DD-r²SCANH with spin-orbit coupling predicts that NiWS4 (Ibam) has a lowest direct band-to-band transition energy minus band gap in DD-r2SCANH of 0.10 eV.
r²SCAN predicts that a (10-10) slab of Li6MgTe4 (P6_3mc) has a surface energy γ of 0.22 J/m^2.
HSE gives a substitutional Ru impurity at the Hf site in HfO glass (atomic ratio Hf:O = 33.3:66.7) (remark: this method missed its lab check; a learned potential made the glass) a standard deviation over sites of the vertical charge transition level above the VBM, charge +1 to 0 of 0.24 eV, a standard deviation over sites of the vertical charge transition level above the VBM, charge 0 to +1 of 0.19 eV, a standard deviation over sites of the vertical charge transition level above the VBM, charge 0 to -1 of 0.17 eV, a standard deviation over sites of the vertical charge transition level above the VBM, charge -1 to 0 of 0.25 eV and a standard deviation over sites of the vertical charge transition level above the VBM, charge -1 to -2 of 0.18 eV.
r²SCAN gives Mg2IrIn (P6_3/mmc) a Fermi-level DOS including spin-orbit effects of 0.41 per eV per atom.
r²SCAN with HSE06 band edges gives the Zn interstitial in alpha-silicon nitride (remark: further charges may be stable) an emission linewidth at room temperature for electron capture by the +2 charge state of 0.66 eV.
r²SCAN+rVV10 gives K2SnTa6Br18 (R-3) a V/N of 27.3 Å3/atom.
r²SCAN+rVV10 predicts that Cu2Br3 (Imm2) has a total magnetic moment per atom of 0.09 Bohr magnetons per atom.
Boltzmann equation in r²SCAN predicts that Al8Si15As9 (P-4m2) (temperature: 300) has a r2SCAN BTE mode-averaged phonon linewidth normalized by frequency at room temperature of 0.30 % and a ratio of coherence conductivity κc to total lattice thermal conductivity κL at room temperature (BTE with the r2SCAN functional) of 1.00 %.
HSE predicts that an O vacancy in zincite (zinc oxide) has a metastable transition level ε(2+/+) measured from the VBM of 1.90 eV, a metastable transition level ε(2+/+) measured down from the CBM of 0.63 eV, a metastable transition level ε(+/0) measured from the VBM of 1.36 eV and a metastable donor ionization energy (+/0) of 1.17 eV.
r²SCAN + spin-orbit coupling gives electrons in SbO(PO4) (C2/c) a maximum PF/τ at room temperature of 3.3 ×10¹⁰ W/(m K² s), a maximum PF/τ at 600 K of 8.9 ×10¹⁰ W/(m K² s) and a maximum PF/τ at 900 K of 16 ×10¹⁰ W/(m K² s).
r²SCAN+rVV10 with HSE06 band edges predicts that Fm-3m Ac(100) on R-3m Ca2AsI(10-14) (remark: this method failed a lab check: a barrier's change between two metals on one substrate) has a Schottky barrier to the conduction band of 0.314 eV and a Schottky barrier to the valence band of 1.79 eV.
r²SCAN gives Li4TiIrO6 (C2) a hole effective density of states (Nv) at room temperature of 1.3e+20 cm⁻³, an energy separation to the next valence band of the same spin of 0.26 eV and an energy distance to the opposite-spin VBM of 0.18 eV.